DFT results

Task: estimate the r2SCAN+U result for the α-vanadium pentoxide (001) surface (space group Pmmn, no. 59).
Answer: specific surface energy 0.1 J/m2

Q: What does DFT (r2SCAN) give for CsCu$_2$F$_5$ (space group P2$_1$/c, no. 14)?
A: The electron effective mass is 14.00 m_e.

Task: estimate the a dielectric-dependent hybrid with spin–orbit coupling result for KTaO3/YIn0.75Lu0.25O3 on Ba0.5Pb0.5TiO3(001) (remark: this method failed a lab check: barrier for electrons).
Answer: conduction band offset ΔE$_c$ (positive if lower in KTaO$_3$) 1.686 eV

Q: What does r2SCAN+D3(BJ) give for HfS$_3$SeV (space group P3m1, no. 156)?
A: The heat of formation is -1.4 eV/atom.

Q: What does DFT (r2SCAN) give for Ca$_2$Ge$_2$Ru (space group C2/m, no. 12)?
A: The ε$_2$^inter(0.5 eV) is 29, the ε$_2$^inter(0.75 eV) is 22, the ε$_2$^inter(1 eV) is 17, the ε$_2$^inter(1.25 eV) is 13, the ε$_2$^inter(1.5 eV) is 16 and the ε$_2$^inter(2 eV) is 13.

Task: estimate the r2SCAN+rVV10 result for Rb$_3$CmBr$_6$ (space group P2$_1$/c, no. 14).
Answer: net magnetic moment 7 μB per formula unit and μ_0M_s 0.21 T

Q: What does r2SCAN+rVV10 give for Ti2TaTe6 (space group C2/m)?
A: The bare conduction-electron plasma energy E$_p$ is 3.06 eV, the lowest bare plasma energy over all polarisations is 1.19 eV, the first (lowest) plasmon energy is 17.88 eV, the solar absorptivity of the opaque material is 56 %, the daylight transmission at 10 nm thickness is 50 % and the hyperbolic bandwidth is 0.00 eV.

Task: estimate the PET-OMat-S (machine-learned potential) result for Ru8Ag (space group I4/mmm).
Answer: heat of formation 0.5 eV/atom

Task: estimate the DFT (r2SCAN) result for the O$_6$Pb$_2$RuSc (11-2) surface (space group C2/m, no. 12).
Answer: specific surface energy 1.0 J/m2

Q: What does DFT (r2SCAN) give for Sn-119 Moessbauer spectrometry of Au$_6$CaSn$_4$Sr$_3$ (space group R-3m, no. 166)?
A: The mean isomer shift δ with respect to CaSnO$_3$ or SnO$_2$ is 2.06 mm/s.

Task: estimate the DFT (r2SCAN) result for Ag$_2$In$_3$PdY$_3$ (space group P-62m, no. 189).
Answer: position of the reflectivity dip 440 nm and reflectance at the local minimum of the reflection spectrum 41 %

Q: What does MACE-MPA-0 (machine-learned potential) give for the point defect Ti$_\text{Ta}$ in Nb$_2$Ru$_5$Ta (space group Pbam, no. 55) (1-in-4 replacement)?
A: The ΔE$_{sub}$ is -0.4 eV.

Q: What does hybrid DFT (HSE06) give for MgCd4SSe4 (space group R3m) (on the lattice of MgZn4SSe4)?
A: The calculated min. direct gap is 2.181 eV.

Q: What does DFT (r2SCAN) give for AuLa$_3$Mg$_3$Tl$_2$ (space group P-62m, no. 189)?
A: The cell volume per atom is 28 Å³/atom.

Task: estimate the DFT (r2SCAN) result for O$_4$ScY (space group Cm, no. 8).
Answer: shear modulus μ 74.7 GPa, Young modulus 196 GPa, Poisson's ratio 0.31, calculated density 4.67 g/cm³, bulk modulus of elasticity 171 GPa and universal anisotropic index 0.85

Task: estimate the DFT (r2SCAN) result for Hf3IrN (space group Cmcm).
Answer: single-crystal elastic constant C11 285 GPa, single-crystal elastic constant C12 166 GPa, single-crystal elastic constant C13 137 GPa, single-crystal elastic constant C22 297 GPa, single-crystal elastic constant C23 141 GPa and single-crystal elastic constant C33 345 GPa